| Crystal | Space group | Method | Remark | Result |
|---|---|---|---|---|
| TiNbAlC | P-6m2 | DFT-PBEsol | - | volume of the conventional unit cell 111.3 Å³; number of atoms in the cell 8; volume per atom 13.91 Å³ |
| Ta2IrAl3 | P63/mmc, no. 194 | DFT-PBEsol | - | unit cell volume 181.4 Å³; number of formula units Z 2 |
| β-quartz SiO2 | - | PBE+D3(BJ) | - | volume of the conventional unit cell 124.6 Å³; number of formula units Z 3; volume per atom 13.85 Å³ |
| Hf2RuGe2 | P4/mbm | SevenNet-0 (machine-learned potential) | - | volume of the conventional unit cell (Z = 2) 173.4 Å³ |
| MoGa | Cmcm, no. 63 | BEEF-vdW | - | cell volume 123.6 Å³; number of formula units Z 4; volume per atom 15.45 Å³ |
| Pt2Si | Fm-3m | DFT-r2SCAN | - | cell volume V 185.3 Å³; number of formula units Z 4 |
| CoGa3 | P42/mnm, no. 136 | PET-OMat-S (machine-learned potential) | - | unit cell volume (16 atoms) 255.5 Å³ |
| SiSn | R3m, no. 160 | DFT-PBE | - | unit-cell volume (hexagonal axes) 1186 Å³; number of formula units Z 21; volume per atom 28.25 Å³ |
| NbTe2 | R-3m, no. 166 | r2SCAN+rVV10 | - | volume of the unit cell (hexagonal axes) 497.2 Å³; number of formula units Z 6 |
| Ba3SiO | Cmcm, no. 63 | r2SCAN+rVV10 | - | cell volume V 639.8 Å³; number of formula units Z 4; volume per atom 31.99 Å³ |
| TaNbS4 | Cm, no. 8 | r2SCAN+D3(BJ) | - | cell volume (48 atoms) 932.3 Å³ |
| TlMnInF6 | P-31c, no. 163 | r2SCAN+U | - | unit cell volume (Z = 2) 326.2 Å³ |
| Ta3Si5 | Pmmm, no. 47 | PET-OMat-S (machine-learned potential) | - | cell volume (8 atoms) 123.7 Å³ |
| cubic perovskite BaTiO3 | - | rigid-ion Morse (force field) | - | cell volume V (5 atoms) 64.12 Å³ |
| YIrCoSi2 | I-4m2, no. 119 | PET-OMat-S (machine-learned potential) | - | unit cell volume 157.2 Å³; number of formula units Z 2 |
| Hf4SiC2P | P-6m2 | BEEF-vdW | - | unit cell volume 123.2 Å³; number of formula units Z 1 |
| CaYCuTeSe2 | Cmcm, no. 63 | r2SCAN+rVV10 | - | unit-cell volume 605.0 Å³; number of formula units Z 4 |
| MoSn2 | P6222, no. 180 | DFT (LDA) | - | unit cell volume (Z = 3) 170.6 Å³ |
| V3Mn8Al | P3m1, no. 156 | DFT-r2SCAN | - | unit cell volume 158.2 Å³; number of atoms in the cell 12 |
| NiTe5 | P2/m, no. 10 | SevenNet-l3i5 (machine-learned potential) | doubtful: it relaxed to a cell whose proportions differ from the given one's by over 8% | volume of the conventional unit cell 183.7 Å³; number of formula units Z 1; volume per atom 30.62 Å³ |
| Cu3NiO6 | R3, no. 146 | r2SCAN+U | - | cell volume (hexagonal axes, 30 atoms) 279.6 Å³ |
| wurtzite GaN | - | DFT-PBE | - | cell volume 48.60 Å³; number of formula units Z 2 |
| CuNi(CN)4 | Cmcm, no. 63 | r2SCAN+rVV10 | - | volume of the unit cell 578.8 Å³; number of formula units Z 4 |
| Ti4MoRuB4 | P4/m | DFT-r2SCAN | - | conventional cell volume 111.7 Å³; number of formula units Z 1 |